Simulation summary

| formula | space group | method | result |
|---|---|---|---|
| YCo2Ge2 | I4/mmm | RPBE | unit cell volume (Z = 2) 162.7 Å³; volume per atom 16.27 Å³ |
| Cd2Nb2S7 | C2/m | HSE06 hybrid DFT | unit cell volume (Z = 2) 597.3 Å³; volume per atom 27.15 Å³ |
| ZrPtGe | F-43m | DFT-LDA | unit cell volume (Z = 4) 224.9 Å³ |
| Ta2ZrTiSi2 | C2/m | DFT (PBEsol) | unit cell volume 194.8 Å³; number of formula units Z 2; volume per atom 16.23 Å³ |